Simulation summary

hexagonal Ag6In2SnSb (P-6m2, #187) by GAM => volume of the conventional unit cell 243.8 Å³, number of atoms in the cell 10
tetragonal MgAg6Zn (P4/mmm, #123) by DFT-PBEsol => volume of the unit cell 131.5 Å³, number of formula units Z 1
Ag2MgSnSe2S2 (C2) by r2SCAN+rVV10 => unit-cell volume 402.2 Å³, number of atoms in the cell 16
HfTcPtAl (F-43m) by DFT-r2SCAN => cell volume (Z = 4) 252.0 Å³, volume per atom 15.75 Å³
NiAs2S4 (P21/c) by r2SCAN+rVV10 => unit cell volume (Z = 2) 288.7 Å³
Mg3P2 (Ia-3) by DFT-r2SCAN => cell volume (80 atoms) 1733 Å³
84R-silicon carbide by PET-OMat-S+D3(BJ) (machine-learned potential) => unit-cell volume (hexagonal axes, 168 atoms) 1725 Å³
beta-BaZn2As2 (I4/mmm, #139) by r2SCANh => cell volume V 230.8 Å³, number of atoms in the cell 10
elpasolite Cs2KScCl6 by WC => unit cell volume 1261 Å³, number of formula units Z 4
In(OH)3 (R3c) by DFT-r2SCAN => conventional cell volume (hexagonal axes) 389.8 Å³, number of atoms in the cell 42
tetragonal ZrGa (I41/amd, #141) by DFT-r2SCAN => conventional cell volume (16 atoms) 307.2 Å³
rhombohedral MgHgS2 (R-3m, #166) by DFT-HSE06 => volume of the conventional unit cell (hexagonal axes) 292.6 Å³, number of formula units Z 3